First-principles data

Within r2SCAN with HSE06 band edges, a film of Ti5Si3 on Cd2SeTe(001) (remark: this method failed a lab check: a barrier's change between two contacts on one III–V crystal; this method failed a lab check: a barrier's change between two nitrides or other such compounds on Si or Ge) is found to have a Schottky barrier Φn of -0.145 eV and a Schottky barrier Φp of 1.24 eV. ScGe on BeTe(001) was studied in r²SCAN, where its specific interface energy γi equals 0.04 J/m^2. Within r2SCAN+rVV10, Tl2Cu2TiTe4 (thallium copper titanium telluride) in C222, orthorhombic is found to have an average net Bader charge per Tl atom of 0.52 e, an average net Bader charge per Cu atom of 0.13 e, an average net Bader charge per Ti atom of 1.44 e and an average net Bader charge per Te atom of -0.69 e. Electrons in Bi2MgTe4 in R-3m was studied in HSE06+SOC, where its maximum S²σ/τ at 300 K equals 2.9 ×10¹⁰ W/(m K² s), its maximum S²σ/τ at 600 K equals 8.3 ×10¹⁰ W/(m K² s) and its maximum S²σ/τ at 900 K equals 16 ×10¹⁰ W/(m K² s). Electrons in SrCaMgAs2 in Cmc21 was studied in r2SCAN+SOC, where its thermoelectric power at 600 K and a carrier density of 1e+18 cm⁻³ equals -488 μV/K, its thermoelectric power at 600 K and a carrier density of 1e+19 cm⁻³ equals -293 μV/K, its thermoelectric power at 600 K and a carrier density of 1e+20 cm⁻³ equals -123 μV/K and its thermoelectric power at 600 K and a carrier density of 1e+21 cm⁻³ equals -52 μV/K. A (001) thin film of YMnGe (yttrium manganese germanide) (about 14 Å thick (on the ordered crystal's own axes), with Ga for the outermost Y) was studied in HISS, where its calculated band gap Eg equals 0.0 eV. Within LDA, ReFeCoGe (rhenium iron cobalt germanide) in F-43m, cubic is found to have a magnetic moment of 0.7 μ_B/atom. Within the Bethe-Salpeter equation for an X-ray absorption spectrum (on r2SCAN's bands), (SF3)(BF4) in P21/m, monoclinic is found to have a X-ray absorption cross section at the first maximum of the sulfur K edge from the Bethe–Salpeter equation of 1.44 Mb. Within HSE, a Ni atom occupying a Mg lattice site in Mg4TeSe2S in P-4m2, tetragonal (site 2g at 0 0.5 0.15) is found to have a (0/−1) CTL above the VBM of 1.94 eV and a (0/−1) CTL below the CBM of 0.92 eV. Al5Sb3Se3 in Pmm2, orthorhombic (on the lattice of Al5As3Se3) was studied in HSEsol, where its calculated band gap Eg equals 0.8 eV. In2PbCl6 (indium lead chloride) in R3, rhombohedral was studied in vdW-DF-C09, where its E_form equals -1.4 eV/atom. Within r²SCAN, La3RuAg2 intermetallic in P2/m, monoclinic is found to have an average volume per atom of 26 Å³ per atom.